## PrP5 [P2_1/m, #11], T = 600 K
r²SCAN results
median group velocity of heat-carrying phonons along the direction of lowest thermal conductivity: 1.6 km/s
median relaxation time of heat-carrying phonons along the lowest-κ direction: 8.1 ps

## ordered CuIn0.5Al0.5Te2 [I-42m, #121], Cu vacancy (V_{Cu}), at the chemical potential limit most favorable to the defect
r2SCAN+rVV10 with HSE06 band edges results
defect formation energy of the 0 charge state for E_F at the valence band edge: 0.45 eV
defect formation energy of the -1 charge state for E_F at the valence band edge: 0.50 eV

## LuZn3N3 [P63/mmc]
HSE results
heat of formation: -0.5 eV atom⁻¹

## ordered Mg0.25Hg0.5Zn0.25Te [P-4m2, #115]
HSE results
elastic stiffness constant C33: 54.33 GPa
elastic stiffness constant C44: 22.04 GPa
VRH Poisson's ratio: 0.324
longitudinal sound speed in the polycrystalline material: 3.177 km/s
transverse elastic wave velocity in the polycrystal: 1.621 km/s
elastic Debye temperature θ_D: 168.2 K

## Ba4BiIr3O12 [C2/m, #12]
r²SCAN results
average Bader volume per Ba atom: 23.1 Å³
average Bader volume per Bi atom: 16.0 Å³
average Bader volume per Ir atom: 11.6 Å³
average Bader volume per O atom: 13.1 Å³

## Sr2Pt2Zn15 [R-3m, #166]
r²SCAN results
interband contribution to ε_2 at 0.5 eV: 155
interband contribution to ε_2 at 0.75 eV: 95
interband contribution to ε_2 at 1 eV: 63
interband contribution to ε_2 at 1.25 eV: 39
interband contribution to ε_2 at 1.5 eV: 26
interband contribution to ε_2 at 2 eV: 17

## B2Cl4 [Pbca]
r2SCAN+rVV10 results
splitting of the top two valence bands: 0.00 eV

## Ca2Pd2Pt2P3 [I-4m2, #119]
r²SCAN results
remark: metallic, and in good metals electrons carry most of the heat
ratio of bulk modulus to shear modulus: 2.92
longitudinal sound velocity v_L: 4.80 km/s
transverse sound velocity: 2.33 km/s
Debye-averaged speed of sound: 2.62 km/s
θ_D: 298 K
κ_min: 0.77 W m⁻¹ K⁻¹

## LiBiB2O5 [C2/c]
r²SCAN results
effective mass of electrons: 0.88 mₑ

## ZrWCoSi2 [I-4m2, #119], (100) facet, 5.6 Å thick
BLYP results
N(E) within ~0.2 eV of E_F: 0.898 states/eV per atom
spin polarization near E_F: 1.23 %
maximum local spin moment: 0.356 Bohr magnetons

## AgCuCr4Se8 [F-43m, #216]
r²SCAN results
V/N: 21 A^3/atom

## Bi6WO12 [R-3, #148]
r²SCAN results
conduction-band effective mass parallel to the ab plane: 1.1 mₑ
electron effective mass along [001]: 1.2 mₑ

## SrCaScRuO6 [P2_1, #4]
HSE results
calculated smallest direct gap: 2.39 eV

## Ni3P [Pnma]
r²SCAN results
remark: metallic, and in good metals electrons carry most of the heat
ratio of bulk modulus to shear modulus: 3.14
longitudinal sound velocity v_L: 6.23 km/s
transverse sound velocity: 2.94 km/s
Debye-averaged speed of sound: 3.31 km/s
θ_D: 445 K
κ_min: 1.4 W m⁻¹ K⁻¹

## ordered Mg0.5Cd0.5SiAs2 [I-4, #82]
r²SCAN results
1D RMS atomic displacement (Mg, 0 K): 6.1 pm
1D RMS atomic displacement (Mg, 300 K): 11.5 pm
1D RMS atomic displacement (Si, 0 K): 4.9 pm
1D RMS atomic displacement (Si, 300 K): 8.9 pm
1D RMS atomic displacement (As, 0 K): 4.2 pm
1D RMS atomic displacement (As, 300 K): 9.4 pm

## As2Te2S [P-1, #2], n-type carriers
r2SCAN+SOC results
remark: The undoped crystal's own electrons and holes change the coefficient by 10 μV/K or more up to 10¹⁸ per cm³ at 600 K and up to 10¹⁹ at 900 K, and the second set's often at heavier doping and lower temperature too. Those values hang on the gap, and on giving electrons and holes the same relaxation time. r2SCAN usually makes a gap too narrow. HSE06 gives these bands a gap of 0.74 eV
max. power factor/τ (T = 300 K): 13 ×10¹⁰ W/(m K² s)
max. power factor/τ (T = 600 K): 32 ×10¹⁰ W/(m K² s)
max. power factor/τ (T = 900 K): 46 ×10¹⁰ W/(m K² s)

## CrV3S6 [P6322]
r²SCAN results
ρλ along the worst axis: 365 ×10⁻¹⁶ Ω m²
transport spin polarization: 1 %

## W2RuIr [Pmma, #51]
r²SCAN results
orbital-resolved DOS at E_F for W 5d (eV⁻¹ per W atom): 0.63
orbital-resolved DOS at E_F for Ru 4d (eV⁻¹ per Ru atom): 0.87
orbital-resolved DOS at E_F for Ir 5d (eV⁻¹ per Ir atom): 0.49

## Mg3Si6P8 [P4_332, #212], S replacing P (S_{P}), 24e site (0.11, 0.14, 0.38)
r2SCAN with HSE06 band edges results
(+1/-1) level relative to the valence band maximum: 2.04 eV
(+1/-1) level's depth below the conduction band minimum: 0.65 eV

## PtGaO4 [I41md]
r²SCAN results
plasma frequency: 0.82 eV
root mean square (RMS) electron velocity on the Fermi surface: 1.31 ×10⁵ m/s
ρ_0λ product: 109 ×10⁻¹⁶ Ω m²
lowest Drude plasma frequency: 0.61 eV
maximum plasma frequency: 0.90 eV
resistivity × MFP along the best axis: 89.9 ×10⁻¹⁶ Ω m²

## m-ZrO2, Sr replacing Zr (Sr_{Zr})
HSE results
remark: the host may rearrange around Sr_Zr(+2)
metastable (+2/+1) level relative to the valence band maximum: 0.53 eV
metastable (+2/+1) level's depth below the conduction band minimum: 4.68 eV

## Pd5TlAs [P4/mmm, #123]
r²SCAN results
superconducting T_c for a Coulomb pseudopotential of 0.10: 0.00 K
superconducting T_c for a Coulomb pseudopotential of 0.16: 0.00 K

## H4Hg2N2BrCl [Pmm2, #25]
HSE06+D3 results
compression modulus: 32 GPa

## stannite Cu2CdGeTe4, Cd 3d core-level photoemission, reference: cadmium, in space group 194
r²SCAN results
E_B referred to the valence-band maximum (VBM): 405.24 eV
core-level shift (CLS): 0.04 eV
initial-state BE shift: -0.54 eV
final-state contribution to the core-level shift: 0.58 eV

## BaAgSb [P-62m]
r2SCAN+rVV10 results
net magnetic moment μ: 0.0 μB per atom

## VWRh4 [P2/m, #10]
r2SCAN+SOC results
remark: doubtful: it includes the strain energy of another functional's geometry
energy relative to the composition-weighted average of WRh2 and VRh2 in their I4/mmm forms: -0.205 meV per atom

## Ba2Ga(OH)7 [C2/c]
r²SCAN results
Ba 5p electron count per atom (filled states): 5.9
mean energy of the filled barium 5p states measured from the valence band edge: -9.83 eV
Ga 4s electron count per atom (filled states): 0.5
mean energy of the filled gallium 4s states measured from the valence band edge: -5.51 eV
Ga 4p electron count per atom (filled states): 0.8
mean energy of the filled gallium 4p states measured from the valence band edge: -3.49 eV

## Rh2Si [Pnma, #62]
HSE results
calculated band gap: 0.0 eV

## LaAg2Al5 [Immm, #71]
r²SCAN results
stiffness coefficient c44: 31.1 GPa
stiffness coefficient c55: 48.0 GPa
stiffness coefficient c66: 52.9 GPa

## Ra2Ca(BO3)2 [C2/m, #12]
r²SCAN results
B 2p electron count per atom (filled states): 1.1
mean energy of the filled boron 2p states measured from the valence band edge: -3.80 eV
O 2p electron count per atom (filled states): 5.2
mean energy of the filled oxygen 2p states measured from the valence band edge: -2.17 eV

## SrAl2C2 [P-3m1, #164]
r²SCAN results
calculated band gap: 0.7 eV

## MoOF3 [Cm]
r2SCAN+U+rVV10 results
compression modulus: 57 GPa